Computed values

Within DFT (r2SCAN), NbVAl (Imma, no. 74) (remark: The state that began with all its spins parallel has lost its moments, and lies 11 meV per spin above this order in r2SCAN, which is far less than parallel spins do in the model. So its spins don't follow the model, and none of these values can be relied on) is found to have a mean V spin magnetic moment including the spin polarization it induces of 0.72 μ_B.

Within r²SCAN+U, NaMnF₄ (P2₁/c, no. 14) is found to have a mean Mn spin magnetic moment including the spin polarization it induces of 4 μ_B.

Within DFT (r2SCAN), Ti₄VFe₃ (P4/mmm, no. 123) is found to have a mean V spin magnetic moment including the spin polarization it induces of 2.39 μ_B.

Within DFT (r2SCAN), Y4ScMg (P4/mmm) is found to have a mean Sc spin magnetic moment including the spin polarization it induces of 1.57 μ_B.

Within r²SCAN+U, K₃FeAs₂O₆ (P3̄m1, no. 164) is found to have a mean Fe spin magnetic moment including the spin polarization it induces of 5 μ_B.

Rb₂RhCl₄F₂ (C2/m, no. 12) was studied in r²SCAN+rVV10, where its mean Rh spin magnetic moment including the spin polarization it induces equals 1 μ_B.

Within DFT (r2SCAN), CaScRuO₆ (P3̄1c, no. 163) is found to have a mean Ru spin magnetic moment including the spin polarization it induces of 0.99 μ_B.

Within DFT (r2SCAN), Y₂Rh₂O₇ (Fd3̄m, no. 227) is found to have a mean Rh spin magnetic moment including the spin polarization it induces of 1 μ_B.

Within DFT (r2SCAN), LaFe₂GeP (I4mm, no. 107) is found to have a mean Fe spin magnetic moment including the spin polarization it induces of 2.33 μ_B.

Within DFT (r2SCAN), TbCr₄Al₈ (I4/mmm, no. 139) is found to have a mean Cr spin magnetic moment including the spin polarization it induces of 2.99 μ_B.

ZnMnCr₂F₈ (C2/m, no. 12) was studied in r²SCAN+U, where its mean Mn spin magnetic moment including the spin polarization it induces equals 5 μ_B and its mean Cr spin magnetic moment including the spin polarization it induces equals 4 μ_B.